* Li5Ni3O8 (space group P2/m, monoclinic): r2SCAN volume 8 Å³ per atom
* NaAsS2 (space group P2_1/c, monoclinic): DD-r²SCANH with spin-orbit coupling excess of the least direct gap over the band gap by DD-r2SCANH 0.06 eV